r2SCAN+rVV10 gives Hg₈Cd₃WTe₈S₄ (space group Cm) (remark: the magnetic order is undecided) a site magnetic moment (max.) of 0.31 μ_B, a magnetization of 0.00 T, a Fermi-level spin polarization magnitude of 0.00 % and an energy of the lowest non-ferromagnetic order relative to the ferromagnetic state of -3 meV per magnetic atom.
r2SCAN meta-GGA gives CaBiFeB₂O₇ (space group Cmm2) an E_form of -2.30 eV atom⁻¹.
r2SCAN meta-GGA predicts that Y₂Au₄Ga₃Ge (space group P4̄m2) has a minimum gold–gallium bond distance d_min of 2.46 Å, a minimum gold–germanium bond distance d_min of 2.62 Å and a minimum yttrium–gallium bond distance d_min of 3.22 Å.
r2SCAN with spin–orbit coupling predicts that SrAu₂SnS₄ (space group I222) (remark: The undoped crystal's own electrons and holes change the coefficient by 10 μV/K or more up to 10¹⁸ per cm³ at 900 K, and the second set's often at heavier doping and lower temperature too. Those values hang on the gap, and on giving electrons and holes the same relaxation time. r2SCAN usually makes a gap too narrow. HSE06 gives these bands a gap of 1.50 eV) has an undoped Seebeck coefficient at 600 K of -150 μV K⁻¹ and an undoped Seebeck coefficient at 900 K of -54 μV K⁻¹.
r2SCAN with spin–orbit coupling predicts that SiAs₂Te₄ (space group R3̄m) (remark: The undoped crystal's own electrons and holes change the coefficient by 10 μV/K or more up to 10²⁰ per cm³ at 300 K, up to 10²⁰ at 600 K and up to 10²¹ at 900 K, and the second set's often at heavier doping and lower temperature too. Those values, of which some even have their sign reversed, hang on the overlap, and on giving electrons and holes the same relaxation time. r2SCAN can close a real gap. HSE06 gives these bands a gap of 0.02 eV) has an equilibrium electron-hole pair density of the undoped crystal at room temperature of 3.1e+19 cm⁻³, an equilibrium electron-hole pair density of the undoped crystal at 600 K of 8e+19 cm⁻³ and an equilibrium electron-hole pair density of the undoped crystal at 900 K of 1.7e+20 cm⁻³.
HSE06 hybrid DFT gives a defect pair of a scandium-on-hafnium substitution and a tungsten-on-hafnium substitution in ordered Hf₀.₅Zr₀.₅O₂ (space group Pc) (an ordered alloy) (remark: some electrons of Sc_Hf–W_Hf(-5) may be the host's own; some electrons of W_Hf(-4) may be the host's own) a binding energy ((Sc(Hf)–W(Hf)) (q = -5) formed from Sc(Hf) (q = -1) + W(Hf) (q = -4), isolated defects minus complex) of -0.43 eV.
r2SCAN+U gives Zn₂NiPaO₆ (space group C2/c) an E_form of -2.22 eV atom⁻¹.
r2SCAN meta-GGA predicts that Nb6NiRh (space group Pm-3) has a bulk elastic modulus of 203 GPa.
r2SCAN0 predicts that RbK₄LiAs₂ (space group R3̄m) has a theoretical lowest direct bandgap of 2.118 eV.
HSE06 hybrid DFT gives Tl₆SCl₄ (space group P4/mnc) a theoretical Eg (direct) of 2.09 eV, a theoretical band gap with SOC of 1.89 eV and a theoretical min. direct gap (incl. SOC) of 1.89 eV.
r2SCAN with HSE06 band edges predicts that interstitial As in AgAsTeO6 (space group P-31c) (in equilibrium with the phases into which the crystal would decompose) (remark: further charges may be stable) has a defect formation energy at the valence band maximum (q = +3) of 1.69 eV and a defect formation energy at the valence band maximum (q = +1) of 3.03 eV.
r2SCAN+rVV10 predicts that P63/mmc Ru(10-10) on P63/mmc MnBi(10-11) has a work of separation per unit area of 3.34 J/m^2, a shortest interfacial contact distance of 2.33 Å and a contact potential difference Φ(Ru) − Φ(MnBi) of 1.21 eV.
r2SCAN meta-GGA gives La2CuInSe5 (space group Cmc21) a shear modulus of 30.1 GPa, a Young's modulus (Y) of 79.1 GPa, a Poisson coefficient of 0.31, a mass density of 6.42 g/cm3, a bulk modulus B of 69.9 GPa and a universal anisotropy index A^U of 0.12.
r2SCAN+rVV10 predicts that AgMg(110) deposited on LaB₆(111) has an interface separation energy of 1.61 J/m^2, an adhesion energy Wad (capped at twice the metal's surface energy) of 1.61 J/m^2, a contact angle θ of 62 ° and an interface spacing of 1.88 Å.
r2SCAN+rVV10 gives InTe₂ (space group Pmma) a mass density of 5.72 g/cm3, a ΔE vs. competing phases of 10 meV atom⁻¹ and a cohesive energy Ec of 2.90 eV atom⁻¹.
HSE06 hybrid DFT predicts that Ac₂NiRhO₆ (space group P2₁/c) has a magnitude of the largest Ni magnetic moment within atomic spheres of 1.68 μ_B and a magnitude of the largest Rh magnetic moment within atomic spheres of 0.57 μ_B.
HSE06 hybrid DFT gives an Al₅O₃N₃(010) slab (space group Pmm2) (terminated by AlN over AlN and O, from the bulk band edges) a surface electron affinity of 1.80 eV.
HSE06 hybrid DFT predicts that a LiSCN(011) slab (space group Pnma) (terminated by S over Li, from the bulk band edges) has a surface IP of 6.48 eV.
r2SCAN+rVV10 gives Zr₃Te₂ (space group I4/mmm) a mean Bader effective charge QB of Zr of 0.75 e and a mean Bader effective charge QB of Te of -1.12 e.
r2SCAN+rVV10 gives BiTaF₈ (space group P2₁/m) a highest lattice vibrational frequency of 727 cm⁻¹, a zone-center wavenumber νLO of the highest longitudinal mode of 727 cm⁻¹, a phonon band center of 268 cm⁻¹, a Debye temperature from the first moment of the phonon density of states of 514 K, a maximum phonon gap width Δω_max of 55 cm⁻¹ and a ZPVE of 49.8 meV atom⁻¹.
r2SCAN meta-GGA predicts that LaNi₃Si (space group P4mm) has a d ln μ/d ln V of the magnetic moment μ of 3.90 and a bulk modulus B of 120 GPa.
r2SCAN meta-GGA gives FeNiSb4 (space group P2/m) a shear modulus of 46 GPa and a Young's modulus (Y) of 117 GPa.
r2SCAN meta-GGA predicts that VPt₂Al₄ (space group R3̄m) has an abs. cross section per particle volume (small sphere in water, 400–700 nm) of 17 μm²/μm³ and an abs. cross section per particle volume (small sphere in water, 700–1350 nm) of 10 μm²/μm³.
r2SCAN meta-GGA predicts that CaRh₄Sb₁₂ (space group Im3̄) has a minimum rhodium–antimony bond distance d_min of 2.64 Å and a minimum calcium–antimony bond distance d_min of 3.49 Å.